First-principles data

crystal, symmetry, case, theory, remark, result
cubic BaO(100)/orthorhombic CaZrO3(010), -, -, r²SCAN+rVV10, -, ideal work of separation 2.56 J/m²; minimum distance across the interface d_min 2.16 Å; interface dipole barrier -2.27 eV
BaAgF4, Cmcm, -, r2SCAN meta-GGA, -, imaginary part of the interband dielectric function at 3 eV 0.01; imaginary part of the interband dielectric function at 5 eV 0.33
Na8Al6Si6O25, P23, -, G₀W₀@r²SCAN, -, offset of the lowest direct bandgap above the fundamental bandgap in one-shot GW before excitonic corrections 0.00 eV
Ca2PbCdCl8, P2/m, -, r²SCAN+rVV10, -, average electron effective mass 1.70 m0
X2-Y2SiO5, C2/c, "Mg on Y's site, site 8f at 0.14 0.12 0.84, in the growth that favours it most", r²SCAN with HSE06 band edges, further charges may be stable, defect formation energy at the valence band maximum (q = +3) 0.23 eV; defect formation energy at the valence band maximum (q = +2) -0.22 eV; defect formation energy at the valence band maximum (q = +1) 0.82 eV; defect formation energy at the valence band maximum (q = 0) 1.70 eV; defect formation energy at the valence band maximum (q = -1) 3.37 eV
Ba2Ca2Zn2AsPBi2, Cm, at 4.5 GPa, HSE06 hybrid DFT, -, longest Bi bond length in the first coordination shell 2.723 Å; volumetric change -8.573 %
Ba5GaIr2O11, Pnma, -, HSE06 hybrid DFT, -, computed minimum direct energy gap 1.40 eV
NbIr5Al4, P4/mmm, -, r2SCAN meta-GGA, -, plasma energy 5.27 eV; √⟨v_F²⟩ 9.00 ×10⁵ m/s; λ × ρ0 16.7 ×10⁻¹⁶ Ω m²; lowest plasma frequency ωp 4.85 eV; largest principal value of ωp 5.47 eV; ρ × λ (best axis) 15.0 ×10⁻¹⁶ Ω m²
SrMgGe, Pnma, holes, HSE06 + SOC, -, S at carrier concentration 1e+18 cm⁻³ and T = 600 K 52 μV/K; S at carrier concentration 1e+19 cm⁻³ and T = 600 K 321 μV/K; S at carrier concentration 1e+20 cm⁻³ and T = 600 K 171 μV/K; S at carrier concentration 1e+21 cm⁻³ and T = 600 K 66 μV/K
amorphous Al57Si43 oxynitride with 39% N, -, -, a learned potential, -, mass density ρm 2.860 g/cc; number of atoms per unit volume 85.069 atoms/nm³; mean cation coordination number 4.162
Ba8Zn2Ga, C2/m, -, r2SCAN meta-GGA, -, volume per atom 45 Å^3/atom
β-BaAlF5, -, -, r2SCAN meta-GGA, -, bulk modulus K 52 GPa
NbVO4, C2221, -, r²SCAN+U, -, volume per atom 12 Å^3/atom
O3-NaCrO2, -, absolute temperature 300 K, r²SCAN+U, -, lattice heat conductivity 25 W m-1 K-1; lattice contribution to thermal conductivity in the isotopically pure limit 25 W m-1 K-1; κph with boundary scattering for 100 nm grains 18 W m-1 K-1; thermal diffusivity due to phonons 7.9 mm²/s; isochoric volumetric heat capacity 3.10 MJ/(m³ K); heat-capacity-weighted mean anharmonic linewidth relative to frequency (%) 0.99
LaScS3, Pnma, absolute temperature 600 K, r2SCAN meta-GGA, -, third-order force as a percentage of the second-order force for classical thermal displacements 24; four-phonon percentage of the total scattering rate of heat-carrying phonons 16; percentage of κ_lat carried by phonon coherences 28
Sc4HfCo5, P4/mmm, -, r2SCAN meta-GGA, -, DOS at the Fermi level 0.35 per eV per atom
CuZn3InS5, P1, -, HSE06 hybrid DFT, -, BTE-calculated κ_latt in the direction of easiest heat flow at room temperature (DFT-HSE06) 12.57 W m-1 K-1
Sc4B3C4, Cmmm, -, r2SCAN meta-GGA, -, DOS at the Fermi level 0.25 per eV per atom
Ti6SeO5, P-62m, -, HSE06 hybrid DFT, -, polycrystalline shear wave velocity 4.985 km s⁻¹; Debye temperature from elastic wave velocities 746.3 K
Tl2MnZr2Te6, C2/m, -, r²SCAN+rVV10 shifted to the HSE06 gap, -, computed optical absorption onset relative to Eg 0.41 eV; optical absorption edge at 10 μm⁻¹ (direct transitions only) 1.26 eV; direct optical absorption coefficient α at λ = 589 nm 31 per μm; ideal PCE at 0.5 μm absorber thickness (direct transitions only) 16.1 %
Tm3B5O12, Pmna, "Zr-for-Tm substitution, at (0.13, 0, 0) on a 4e lattice site", r²SCAN with HSE06 band edges, -, unpaired electron count excluding 4f shells at charge +1 0.00; unpaired electron count excluding 4f shells at charge 0 1
C9H17NO2, P-1, -, r²SCAN+rVV10, -, average electron effective mass 12.00 m0
Ba5Ga2Sn, I4/mcm, -, r2SCAN meta-GGA, -, magnetic moment 0.2 Bohr magnetons per atom
Ag2MoO2F4, C2/m, -, r²SCAN+rVV10 shifted to the HSE06 gap, -, static refractive index n(0) 2.11; clamped-ion dielectric permittivity ε(∞) 4.46; real refractive index (589 nm) 2.25; birefringence in the long-wavelength limit 0.639; birefringence at 589 nm 0.765; optical absorption edge at 1 μm⁻¹ (direct transitions only) 2.52 eV
orthorhombic Sr2Nb2O7(010)/orthorhombic BaB2Se6(001), -, -, r²SCAN+rVV10, -, ideal work of separation 0.323 J/m²; minimum distance across the interface d_min 2.88 Å; interface dipole barrier 0.0125 eV
rhombohedral As2Te3(0001) surface, -, "top layer Te, then As", r²SCAN+rVV10, -, specific surface energy 0.2 J/m²
InGaPAs, R3m, under biaxial strain of -4.5% in the (0001) plane, DFT-LDA, -, lowest optical phonon frequency at Γ (imaginary shown as negative) 37.81 cm-1
Pd2O(SO4), P-1, -, r²SCAN+rVV10, -, D_calc 5.27 g/cc; energy relative to competing phases 60 meV per atom; cohesive energy (E_coh) 4.19 eV atom⁻¹
Sc2SeS, R3m, -, MS2, -, density of states within about 0.2 eV of the Fermi energy 0.187 states/eV per atom; average band velocity magnitude at EF 2.850 10⁵ m/s
BiTeI, P3m1, -, HSE06 + SOC, -, "undoped a-axis Seebeck coefficient at room temperature -181 μV/K; undoped a-axis Seebeck coefficient at 600 K -125 μV/K; undoped a-axis Seebeck coefficient at 900 K -107 μV/K; c-axis Seebeck coefficient αc (undoped, T = 300 K) 210 μV/K; c-axis Seebeck coefficient αc (undoped, T = 600 K) 187 μV/K; c-axis Seebeck coefficient αc (undoped, T = 900 K) 210 μV/K"
HfZrMoRh, P4mm, -, SevenNet-0 (machine-learned potential), -, formation energy -0.6 eV atom⁻¹
Yb2Pd3Ga9, C2/c, -, r2SCAN meta-GGA, -, CIE 1976 lightness 84; a* value -1; b* coordinate in CIELAB colour space 0.00; C* 1